Cu3Al3SiSe8 [P-4] by PBEsol -> cell volume (15 atoms) 327.6 Å³